Computed values

Within vdW-DF-cx, AlPt3 [Pm-3m] is found to have a frequency of the lowest Γ-point optical mode (negative values denote imaginary frequencies) of 101.8 cm^-1.